Nb5Hf3C2N6 (space group No. 38) | PET-OMAD-S (machine-learned potential) | unit-cell volume: 352.9 Å³ | number of atoms in the cell: 32